Simulation summary

compound  space group  system  method  result  experiment
Na3GaCr2Se6  C2/m, No. 12  -  DFT-r2SCAN  mean energy of the filled selenium 4p states measured from the valence band edge -2.34 eV  -
CsCl-type cobalt monosilicide  Pm-3m, No. 221  +0.8% [001] uniaxial strain  N12  net magnetic moment μ 0.2 μB per atom  -
3C-SiC  F-43m  -  DFT-HSE06  computed minimum direct energy gap 5.72 eV; computed fundamental gap including spin–orbit effects 2.23 eV  smallest direct gap 5.8 eV (3C, X5v-X1c critical point transition, assigned with band calculation, reflectivity), band gap 2.2 eV (3C, bulk)
In3N2P  Cc, No. 9  As_P center, 1 out of 6  DFT-r2SCAN  substitution energy 0.2 eV  -